Calculated properties

## Ca–P complex in 8-nm-thick Al2Ga18In16N36
HSE06 multiphonon and radiative capture coefficients in Shockley-Read-Hall statistics results
log10 of the Shockley–Read–Hall lifetime: -6.95 s

## Ca in a 30 nm thick Ga19In17N36 layer
HSE06 multiphonon and radiative capture coefficients in Shockley-Read-Hall statistics results
log10 of the Shockley–Read–Hall lifetime: -6.00 s